Cs6Na2Pb7Sb (space group P1), far pair by r2SCAN (remark: doubtful) -> E(pair) − E(isolated defects) 0.094 eV